Calculated properties

r2SCAN meta-GGA gives NaMnO2 (space group P2/c, no. 13) a volume of the unit cell (8 atoms) of 85.59 Å³.

r2SCAN meta-GGA gives Y2Cu7Al3 (space group P2/m, no. 10) a volume of the unit cell (12 atoms) of 184.3 Å³.

DFT (PBEsol) predicts that In3GaAl2P6 (space group P3m1, no. 156) has a volume of the unit cell (Z = 1) of 273.7 Å³.

vdW-DF2 predicts that BaTiSi3O9 (space group P-6c2, no. 188) has a volume of the unit cell (28 atoms) of 395.9 Å³.

PET-OMat-S (machine-learned potential) predicts that ZrSiC2 (space group Pmc21, no. 26) has a volume of the unit cell of 104.4 Å³ and a number of atoms in the cell of 8.

r2SCAN meta-GGA gives Rh3ReAs4 (space group Pm, no. 6) a volume of the unit cell of 125.3 Å³ and a number of atoms in the cell of 8.

r2SCAN+rVV10 predicts that AlPoAt (space group Pnma, no. 62) has a volume of the unit cell (Z = 4) of 461.4 Å³.

r2SCAN+rVV10 predicts that RbSbP2S6 (space group P21) has a volume of the unit cell (Z = 2) of 506.8 Å³ and a volume per atom of 25.34 Å³.